Cs2CeBr2Cl4 (I4/mmm, no. 139) by r2SCAN+rVV10 => hole mass (in the ab plane) 2.6 m_e, hole mass (along c) 1.4 m_e
Ca2CeZrP4 (P2/m, no. 10) by r2SCAN => hole mass (along b) 0.45 m_e, hole mass (along a) 0.66 m_e, hole mass (normal to the ab plane) 1.0 m_e
LiP2 (P21/c, no. 14) by r2SCAN => hole mass (along b) 0.61 m_e, hole mass (at 6° from the normal to the ab plane) 0.79 m_e, hole mass (at 6° from a) 2.5 m_e
LiTl2RuCl6 (P-3m1, no. 164) by r2SCAN+rVV10 => hole mass (in the ab plane) 5.1 m_e, hole mass (along c) 11 m_e
C12H14N2O3S (P-1, no. 2) by r2SCAN+rVV10 => hole mass (along c) 12 m_e
Li(NH3)2NH2 (C2221) by r2SCAN+rVV10 => hole mass (along a) 4.4 m_e, hole mass (along c) 11 m_e
BaAg2SnSe2S2 (C2) by r2SCAN+rVV10 => hole mass (at 16° from the normal to the ab plane) 0.32 m_e, hole mass (at 16° from a) 0.41 m_e, hole mass (along b) 0.79 m_e
Cs2RbPu3F12 (R-3m, no. 166) by r2SCAN => hole mass (in the ab plane) 30 m_e
RbScHBP2O9 (P-1, no. 2) by r2SCAN => hole mass (at 4° from a) 5.0 m_e, hole mass (at 5° from [01−1]) 7.0 m_e, hole mass (at 9° from [011]) 48 m_e
BaCeAg2Cl8 (P-1, no. 2) by r2SCAN+rVV10 => hole mass (at 24° from [10−1]) 1.4 m_e, hole mass (at 17° from b) 5.2 m_e, hole mass (at 22° from [1−11]) 25 m_e
erbium(III) bromide (C2/m, no. 12) by r2SCAN+rVV10 => hole mass (at 4° from the normal to the ab plane) 0.76 m_e, hole mass (at 4° from a) 3.1 m_e, hole mass (along b) 6.8 m_e
Rb2HgTcCl6 (C2/m, no. 12) by r2SCAN+rVV10 => hole mass (along c) 0.71 m_e, hole mass (along b) 2.8 m_e
Rb3Y3NpTe8 (R-3m, no. 166) by r2SCAN+rVV10 => hole mass (in the ab plane) 0.80 m_e, hole mass (along c) 3.1 m_e
yttrium sulphate (C2/c, no. 15) by r2SCAN => hole mass (along c) 4.9 m_e, hole mass (along b) 43 m_e
Na5CaTaP4 (Cc, no. 9) by r2SCAN => hole mass (at 7° from the normal to the ab plane) 1.9 m_e, hole mass (along b) 6.3 m_e, hole mass (at 7° from a) 12 m_e
Na2PoO2(OH)4 (C2/c, no. 15) by r2SCAN+rVV10 => hole mass (at 20° from c) 5.3 m_e, hole mass (at 20° from the normal to the bc plane) 31 m_e